First-principles data

Crystal; Symmetry; Method; Remark; Result
monoclinic Br3Pd; C2/m; r2SCAN+D3(BJ); -; "volume of the unit cell 423.6 Å³; number of formula units Z 4; volume per atom 26.48 Å³"
BaLaCuS2Se; Cmcm; PET-MAD-S 1.6 (machine-learned potential); -; cell volume (Z = 4) 641.3 Å³
rhombohedral S2Sb2Se; R3m; r2SCAN+D3(BJ); -; "unit cell volume (hexagonal axes) 375.6 Å³; number of atoms in the cell 15; volume per atom 25.04 Å³"
gahnite (zinc aluminate); -; rigid-ion Morse (force field); -; "volume of the unit cell 522.1 Å³; number of formula units Z 8; volume per atom 9.323 Å³"
trigonal AgBr6GeTl; P312; r2SCAN; -; "cell volume (9 atoms) 299.3 Å³; volume per atom 33.26 Å³"
CuZn4O5; R3m; MACE-MPA-0 (machine-learned potential); -; "unit cell volume (hexagonal axes) 369.7 Å³; number of formula units Z 3; volume per atom 12.32 Å³"
tetragonal Hf2MgNSc; P4/mmm; MS-PBEl; -; "unit cell volume 89.36 Å³; number of formula units Z 1"
monoclinic VBr3 (vanadium(III) bromide); C2/m; r2SCAN+D3(BJ); -; "unit-cell volume 433.1 Å³; number of atoms in the cell 16; volume per atom 27.07 Å³"
rhombohedral Cl6Li2MnPb; R-3; HSE06; -; "volume of the unit cell (hexagonal axes) 732.1 Å³; number of atoms in the cell 30"
K2Au2Se3S; Amm2; r2SCAN; -; cell volume V (16 atoms) 434.6 Å³
orthorhombic NaO4Pd3; Pmmm; r2SCAN; -; unit-cell volume (8 atoms) 94.40 Å³
orthorhombic ClCs2Cu; Cmcm; PBEsol; -; unit cell volume (Z = 4) 641.2 Å³
orthorhombic CsSbSn; Pnma; r2SCAN+rVV10; -; unit cell volume (Z = 8) 1065 Å³
tetragonal Al2CdGeN4; I-42m; WC; -; unit-cell volume (16 atoms) 189.0 Å³
orthorhombic CsHgLiS2; Cmme; r2SCAN+rVV10; -; "unit cell volume 507.4 Å³; number of atoms in the cell 20; volume per atom 25.37 Å³"
monoclinic AlCl6Lu; C2; MACE-MPA-0+D3(BJ) (machine-learned potential); -; "unit cell volume 408.0 Å³; number of atoms in the cell 16"
rhombohedral Ga2In3P7Tl2; R3m; PET-OMat-S (machine-learned potential); -; "volume of the unit cell (hexagonal axes) 1066 Å³; number of formula units Z 3"
Ba3La4O9; R3; HSE06; -; "cell volume (hexagonal axes) 943.2 Å³; number of formula units Z 3; volume per atom 19.65 Å³"
rhombohedral As2Cs2HgNa2; R-3m; r2SCAN+D3(BJ); -; "volume of the unit cell (hexagonal axes) 781.2 Å³; number of atoms in the cell 21; volume per atom 37.20 Å³"
cubic C2N6Si5Zn3; I-43m; r2SCAN; -; "cell volume 657.3 Å³; number of atoms in the cell 64; volume per atom 10.27 Å³"
orthorhombic B6LaMn2; Immm; r2SCAN; -; "unit cell volume 174.1 Å³; number of formula units Z 2"
orthorhombic HgKORb; Imm2; r2SCAN+rVV10; -; unit cell volume (8 atoms) 229.0 Å³
tetragonal HfMn2O9Sr3; P4/mmm; CHGNet 0.3.0 (machine-learned potential); not the ground state; "unit cell volume 190.6 Å³; number of formula units Z 1"
orthorhombic Ag2SiTe4Zn; Fmm2; PBEsol; -; unit cell volume (Z = 4) 931.1 Å³